DFT results

| crystal | symmetry | functional | result |
|---|---|---|---|
| Cu3NbTe2Se2 | Cmm2 | r2SCAN+rVV10 and r2SCAN | Fröhlich polaron coupling constant for holes 0.073; binding energy E_pol of a hole polaron 1.8 meV; polaron mass for holes 0.45 m0; average ħω_LO 24 meV |
| GaSeS | #1 | r2SCAN+rVV10 and r2SCAN | Fröhlich polaron coupling constant for holes 1.59; binding energy E_pol of a hole polaron 51 meV; polaron mass for holes 2.8 m0; average ħω_LO 30 meV |
| BaTe3O8 | C2/c | DFT-r2SCAN | Fröhlich polaron coupling constant for holes 5.68; average ħω_LO 55 meV |
| AlNb3(PO4)6 | #146 | DFT-r2SCAN | Fröhlich polaron coupling constant for holes 7.25; average ħω_LO 92 meV |